First-principles data

Compound & Space group & Method & Cell volume (8 atoms) [Å³] & Volume per atom [Å³] \\
\hline
Ti$_{2}$NP & P6$_{3}$/mmc & HSE06 & 95.18 & 11.90 \\